DFT results

When YPt2Zn3 (Immm, No. 71) is calculated with r2SCAN meta-GGA, the plasma frequency is 4.02 eV, the rms band velocity at the Fermi level is 5.72 ×10⁵ m/s, the ρλ is 18.6 ×10⁻¹⁶ Ω m², the min. plasma freq. is 3.24 eV, the Drude plasma energy (maximum over directions) is 5.02 eV and the resistivity × MFP along the best axis is 12.0 ×10⁻¹⁶ Ω m².